Calculated properties

Compound, Method, Remark, Born effective charge averaged over N atoms [e], Born effective charge averaged over O atoms [e], Born effective charge averaged over Si atoms [e], Born effective charge averaged over Sr atoms [e]
amorphous Si70Sr30 oxynitride with 67% N, r2SCAN+rVV10, a learned potential made the glass, -2.34, -2.01, 2.99, 2.48